First-principles data

At the r2SCAN level, YPdCuZn (space group R3m) shows a resistivity × MFP, worst axis of 18.8 ×10⁻¹⁶ Ω m².

At the optPBE-vdW level, the (101) face of tetragonal La₂Sc₄Ge₃O₂ (space group I4/mmm, #139) (12.6 Å slab) shows a workfunction of 2.94 eV.

According to r2SCAN, La2RhPt (space group P21/m) has a resistivity × MFP, worst axis of 19.0 ×10⁻¹⁶ Ω m².

At the r2SCAN level, tetragonal TlY(AsO₄)₂ (space group I4̄m2, #119) shows an effective mass of conduction electrons within the a–b plane of 0.35 m_0 and an electron mass parallel to the c-axis of 0.41 m_0.

According to r2SCAN, orthorhombic Tm₂ZnS₄ (space group Pnma, #62) (at T = 300 K) has an a-axis κ_ph within one 100 nm crystallite of 1.7 W/(m K), a κ_L ∥ b (within one 100 nm grain) of 2.5 W/(m K) and a κ_L along c in a single 100 nm grain of 2.2 W/(m K).

At the HSE06 level, monoclinic K₄Na₂Si₆O₁₅ (space group C2/c, #15) shows a calculated smallest direct gap of 6.00 eV.

According to r2SCAN, monoclinic Lu₂WO₆ (space group P2/c, #13) (at T = 300 K) has a frequency ω at which the normalized cumulative κ_L of 100 nm grains reaches 50% of 65 cm^-1 and a frequency ω at which the normalized cumulative κ_L of 100 nm grains reaches 90% of 166 cm^-1.

According to r2SCAN + SOC, n-type conduction in triclinic CuAl₃Se₅ (space group P1, #1) has a maximum S²σ/τ at 300 K for abs(S) ≥ 100 μV/K of 6.4 ×10¹⁰ W/(m K² s).

According to r2SCAN, cubic PtInSb (space group F4̄3m, #216) has a λ at the reflectance dip of 670 nm and a dip reflectivity R_dip of 42 %.

At the vdW-DF3-opt2 level, monoclinic SrAg₂GeS₃Se (space group P2, #3) (remark: doubtful: it includes the strain energy of another functional's geometry) shows a total energy with respect to the P1-ordered phase of 1.223 meV per atom.

At the r2SCAN+rVV10 shifted to the HSE06 gap level, monoclinic C₄H₉Br₃FMnN (space group P2₁, #4) shows a long-wavelength refractive index of 1.72, an electronic dielectric constant of 2.96, a RI at 589 nm of 1.74, a birefringence in the long-wavelength limit of 0.044, a 589 nm birefringence of 0.049 and an Abbe no. of 43.

At the r2SCAN level, cubic zirconium oxysulfide shows an electron Fröhlich coupling constant α of 1.40, a Fröhlich polaron binding energy for electrons of 85.0 meV, a hole Fröhlich coupling constant α of 1.25, a binding energy of the large hole polaron of 76.1 meV and an effective mass of the large hole polaron of 1.478 m_0.

At the r2SCAN level, orthorhombic CuAu₈In₂ (space group Immm, #71) shows an electric field gradient V_zz at Cu of -0.71 ×10²¹ V/m², an asymmetry parameter of the electric field gradient at Cu of 0.24, a magnitude of C_Q(Cu) of 3.77 MHz, a highest ν_NQR(Cu) of 1.90 MHz, an electric field gradient V_zz at In of -6.14 ×10²¹ V/m² and an asymmetry parameter of the electric field gradient at In of 0.56.

At the r2SCAN+U level, orthorhombic CoWO₃F₂ (space group Cmcm, #63) shows an average volume per atom of 12.7 Å³ per atom.

According to r2SCAN+rVV10, hexagonal GdErH₂I₄ (space group P6̄m2, #187) has a distance between the nearest erbium and hydrogen atoms of 2.30 Å, a distance between the nearest gadolinium and hydrogen atoms of 2.30 Å, a distance between the nearest erbium and iodine atoms of 3.10 Å and a distance between the nearest gadolinium and iodine atoms of 3.14 Å.

According to r2SCAN+U, monoclinic V₂O₄F (space group Cc, #9) has a pressure coefficient of the band gap dE_g/dP of -14.4 meV/GPa, a calculated change in band gap per unit volumetric strain of 0.60 eV, a calculated logarithmic volume derivative of the minimum direct bandgap of 0.89 eV, a slope of ln(magnetic moment) vs. ln(volume) of 0.25 and a bulk modulus (K) of 41.8 GPa.